Simulation summary

| crystal | symmetry | theory | result |
|---|---|---|---|
| LiSi6As3 | Cc, no. 9 | DFT (r2SCAN) | cell volume V 832.8 Å³; number of atoms in the cell 40 |
| KNa11Rh6F36 | P321 | DFT (r2SCAN) | cell volume V 768.4 Å³; number of formula units Z 1; volume per atom 14.23 Å³ |
| SbOBr3 | C2/m | r2SCAN+D3(BJ) | cell volume V 523.7 Å³; number of atoms in the cell 20 |
| YMnFeAl2C | Pmmm | PET-OMat-S (machine-learned potential) | cell volume V (Z = 1) 84.08 Å³ |